AgPd(CO3)2 [P-1] by DFT-r2SCAN → mean Bader basin volume (Ag) 17.8 Å³, mean Bader basin volume (Pd) 12.9 Å³, mean Bader basin volume (C) 3.2 Å³, mean Bader basin volume (O) 12.6 Å³
ZrNbW14 [Cmmm] by DFT-r2SCAN → mean Bader basin volume (Zr) 12.4 Å³, mean Bader basin volume (Nb) 13.9 Å³, mean Bader basin volume (W) 16.7 Å³
intermetallic Mg3Cu5 [P4/mmm] by DFT-r2SCAN → mean Bader basin volume (Mg) 5.7 Å³, mean Bader basin volume (Cu) 19.3 Å³
hafnium tantalum aluminum carbide (Hf4Ta2Al3C3) [C2/c] by DFT-r2SCAN → mean Bader basin volume (Hf) 13.9 Å³, mean Bader basin volume (Ta) 15.6 Å³, mean Bader basin volume (Al) 21.1 Å³, mean Bader basin volume (C) 12.6 Å³
nickel phosphorus triselenide [C2/m] by r²SCAN+rVV10 → mean Bader basin volume (Ni) 11.6 Å³, mean Bader basin volume (P) 14.7 Å³, mean Bader basin volume (Se) 27.1 Å³
yttrium hafnium arsenide (Y3HfAs4) [Cmmm] by DFT-r2SCAN → mean Bader basin volume (Y) 15.3 Å³, mean Bader basin volume (Hf) 14.9 Å³, mean Bader basin volume (As) 31.1 Å³
Sc4CSb2 [I4/mmm] by DFT-r2SCAN → mean Bader basin volume (Sc) 11.9 Å³, mean Bader basin volume (C) 16.5 Å³, mean Bader basin volume (Sb) 41.2 Å³
lithium nickel fluoride (Li6NiF8) [Fm-3m] by r²SCAN+U → mean Bader basin volume (Li) 2.9 Å³, mean Bader basin volume (Ni) 8.1 Å³, mean Bader basin volume (F) 13.6 Å³